Cu2CdSnSe2S2 in Fmm2, #42, tin-119 Mössbauer spectra; r2SCAN meta-GGA; Sn Mössbauer isomer shift with respect to CaSnO3 or SnO2 1.77 mm/s; Sn quadrupole splitting -0.17 mm/s; EFG tensor eigenvalue Vzz for Sn 2.07 ×10²¹ V/m²; Sn-site field-gradient asymmetry parameter 0.19
SrCaPtZn in Amm2, #38; r2SCAN meta-GGA; imaginary dielectric function ε2 (interband only) at 3 eV 6.2; imaginary dielectric function ε2 (interband only) at 5 eV 3.2
Al4NP2As in R3m, on the lattice of Ga4NP2As; PET-OMat-S (machine-learned potential); softest optical mode frequency at q = 0 (negative if unstable) 70.51 cm⁻¹
La3SeO3 in R-3, N substituting for O, 16.7% N; r2SCAN meta-GGA; lattice constant a 7.058 Å; lattice parameter c 21.70 Å; ⟨d⟩ from the doped site to its 4 NNs 2.385 Å; relative change in volume per atom 1.408 %
KGd2CuSe4 in Cmcm; r2SCAN+rVV10; phonon cut-off frequency ν_max 215 cm⁻¹; highest Γ-point LO phonon wavenumber 213 cm⁻¹; mean vibrational frequency 126 cm⁻¹; Debye characteristic temperature from the first moment of the phonon spectrum 241 K; largest phonon band gap 0 cm⁻¹; E_ZPE 23.4 meV/atom
C11H18N4O2S2 in P-1, #2; r2SCAN+rVV10; occupation n_2p per N atom 2.9; centroid of the occupied N 2p PDOS (E_VBM = 0) -5.36 eV; occupation n_3p per S atom 4.0; centroid of the occupied S 3p PDOS (E_VBM = 0) -2.47 eV
amorphous SiO2/largely crystalline HfO2 with an oxide layer of 75% P and 25% Pa; r2SCAN meta-GGA (remark: a learned potential made the glass); threshold voltage shift ΔVth -0.594 V; thickness gain 3.805 Å; formation energy per cation from the crystalline oxide -0.605 eV
Y6OsBr10 in P-1, #2; r2SCAN+rVV10; E_hull 3 meV/atom; cohesive energy per atom 4.68 eV atom⁻¹; crystallographic density Dx 4.80 g/cm³; DFT+SOC formation energy -1.772 eV atom⁻¹